Calculated properties

Crystal & Symmetry & Case & Functional & Remark & min. stable charge state [e] \\
\hline
bixbyite In$_2$O$_3$ & Ia$\bar{3}$ & Mo at the In position neighboring C at the O position & hybrid DFT (HSE06) & a level of C_O–Mo_In may be missing; shallow levels aren't counted & 1 \\
tetragonal HfSiO$_4$ & I4$_1$/amd & silicon–oxygen divacancy & hybrid DFT (HSE06) & the host may rearrange around v_O–v_Si(-4); v_O–v_Si(-4) may not be converged; v_O–v_Si can rearrange into a lower defect; shallow levels aren't counted & -4 \\
wurtzite AlN & P6$_3$mc & N vacancy neighboring Ge at the Al position & hybrid DFT (HSE06) & Ge_Al–v_N(-4) may not be converged; shallow levels aren't counted & -4 \\
α-quartz SiO$_2$ & P3$_2$21 & Ga at the Si position neighboring C at the O position & hybrid DFT (HSE06) & C_O–Ga_Si(-3) may not be converged; C_O–Ga_Si can rearrange into a lower defect; shallow levels aren't counted & -3 \\
ZrHfO$_4$ & Pc & Si at the Hf position neighboring Ga at the Hf position, an ordered alloy & hybrid DFT (HSE06) & some electrons of Ga_Hf–Si_Hf(-3) may be the host's own; shallow levels aren't counted & -3 \\
baddeleyite-type HfO$_2$ & - & H interstitial neighboring a Hf vacancy & hybrid DFT (HSE06) & the host may rearrange around v_Hf–H_i(-5); v_Hf–H_i(-5) may not be converged; shallow levels aren't counted & -5 \\
2H-MoS$_2$ & P6$_3$/mmc & sulfur–molybdenum divacancy & hybrid DFT (HSE06) & v_Mo–v_S(-3) may not be converged; shallow levels aren't counted & -3 \\
zinc-blende SiGe & F$\bar{4}$3m & O interstitial neighboring a Ge vacancy, an ordered alloy & hybrid DFT (HSE06) & v_Ge–O_i(-2) can rearrange into a lower defect; the host may rearrange around v_Ge–O_i(-2); v_Ge–O_i can rearrange into a lower defect; shallow levels aren't counted & -2 \\
zinc-blende GaP & F$\bar{4}$3m & Te at the P position neighboring Te at the P position & hybrid DFT (HSE06) & the host may rearrange around Te_P–Te_P(0); shallow levels aren't counted & 0 \\
sapphire (Al$_2$O$_3$) & - & Zn at the Al position neighboring Ca at the Al position & hybrid DFT (HSE06) & shallow levels aren't counted & -2 \\